Simulation summary

[HSE06] GaN, defect pair of gallium-site cadmium and nitrogen-site fluorine: metastable transition level above valence band (0/-1) = 2.89 eV, metastable transition level below conduction band (0/-1) = 0.31 eV
[r²SCAN] HfZrO4 in Pc, Sc on Hf's site next to W on Hf's site, an ordered alloy: metastable transition level above valence band (-2/-3) = 4.24 eV